Calculated properties

Ge3As4 (space group P-43m) | revTPSS | unit cell volume: 162.3 Å³ | number of atoms in the cell: 7
intermetallic LaCu2 (space group No. 191) | MS2 | unit cell volume: 60.49 Å³ | number of atoms in the cell: 3 | volume per atom: 20.16 Å³
In4PN2Sb (space group Pm) | LDA | unit cell volume (Z = 1): 169.4 Å³
lanthanum iridium zinc boride LaIr2Zn2B (space group No. 123) | LAK | unit cell volume: 102.1 Å³ | number of formula units Z: 1
calcium cobalt manganese oxide Ca2CoMnO6 (space group No. 148) | r2SCAN+U | unit cell volume (hexagonal axes, 30 atoms): 307.5 Å³
silver antimonide Ag3Sb (space group No. 123) | r2SCAN | unit cell volume (12 atoms): 242.3 Å³ | volume per atom: 20.19 Å³
TiGeSe (space group No. 129) | r2SCAN | unit cell volume: 102.5 Å³ | number of atoms in the cell: 6 | volume per atom: 17.09 Å³
TiPdAu (space group I4mm) | r2SCAN | unit cell volume: 96.51 Å³ | number of atoms in the cell: 6
intermetallic LuFe2 (space group No. 194) | r2SCAN | unit cell volume: 189.2 Å³ | number of formula units Z: 4
Cd5Hg3S4Se4 (space group No. 160) | revPBE+D3(BJ) | unit cell volume (hexagonal axes): 1299 Å³ | number of atoms in the cell: 48
niobium iridium germanide NbIr6Ge6 (space group No. 191) | MACE-MPA-0 (machine-learned potential) | unit cell volume: 205.4 Å³ | number of formula units Z: 1
KCrVOS2 (space group No. 74) | r2SCAN | unit cell volume: 431.5 Å³ | number of atoms in the cell: 24